DFT results

MoSSe/WTeSe van der Waals heterostructure by r2SCAN+rVV10 → interlayer binding energy per unit area 17.60 meV/Å², van der Waals gap 3.535 Å, interface dipole Δ -0.01 eV
WSi2N4/BiI3 van der Waals heterostructure by r2SCAN+rVV10 → interlayer binding energy per unit area 13.64 meV/Å², van der Waals gap 3.539 Å, interface dipole Δ -0.07 eV
WSe2/SnS2 van der Waals heterostructure by r2SCAN+rVV10 → interlayer binding energy per unit area 14.9 meV/Å², van der Waals gap 3.47 Å, interface dipole Δ -0.0532 eV
GeSe/WS2 van der Waals heterostructure by r2SCAN+rVV10 → interlayer binding energy per unit area 19.3 meV/Å², van der Waals gap 3.30 Å, interface dipole Δ -0.00437 eV
W0.25Mo0.75S2/PtTe2 van der Waals heterostructure by r2SCAN+rVV10 → interlayer binding energy per unit area 16.0 meV/Å², van der Waals gap 3.55 Å, interface dipole Δ 0.108 eV
W0.5Mo0.5Se2/HfSSe van der Waals heterostructure by r2SCAN+rVV10 → interlayer binding energy per unit area 15.7 meV/Å², van der Waals gap 3.52 Å, interface dipole Δ -0.0546 eV
PbO/MoTe2 van der Waals heterostructure by r2SCAN+rVV10 → interlayer binding energy per unit area 13.3 meV/Å², van der Waals gap 3.84 Å, interface dipole Δ -0.134 eV
BN on PtSeTe by r2SCAN+rVV10 → interlayer binding energy per unit area 15.1 meV/Å², van der Waals gap 3.63 Å, interface dipole Δ -0.248 eV
PbI2/In2Se3-up van der Waals heterostructure by r2SCAN+rVV10 → interlayer binding energy per unit area 10.05 meV/Å², van der Waals gap 3.594 Å, interface dipole Δ -0.103 eV
PtSe2 on WSSe by r2SCAN+rVV10 → interlayer binding energy per unit area 16.2 meV/Å², van der Waals gap 3.50 Å, interface dipole Δ 0.108 eV